Within r2SCAN, PdNi (space group R-3m) is found to have a unit cell volume (hexagonal axes) of 78.84 Å³, a number of formula units Z of 3 and a volume per atom of 13.14 Å³.
Within PBEsol, barium zincate (BaZnO2) (space group Cmcm) is found to have a unit cell volume of 242.2 Å³, a number of formula units Z of 4 and a volume per atom of 15.14 Å³.
Nb4Sr3O12 (space group Im-3) was studied in r2SCAN, where its unit cell volume (38 atoms) equals 510.7 Å³.
Within r2SCAN, Sc3LuS3O4 (space group Amm2) is found to have a unit cell volume of 321.1 Å³ and a number of atoms in the cell of 22.